| Crystal | Symmetry | Method | Remark | Result |
|---|---|---|---|---|
| aluminum iodide | P21/c, monoclinic | AM05 | it relaxed far from the starting structure | volume of the conventional unit cell 4196 Å³; number of atoms in the cell 16 |
| Sc3Pd2Zn3 | P-62m, hexagonal | r2SCAN+SOC | - | unit cell volume 143.8 Å³; number of formula units Z 1 |
| Zr3Ir2PdZnIn2 | Amm2 | r²SCAN | - | volume of the unit cell (18 atoms) 332.9 Å³ |
| MgTlAs | P21/m, monoclinic | r²SCAN | - | unit cell volume 153.8 Å³; number of formula units Z 2; volume per atom 25.63 Å³ |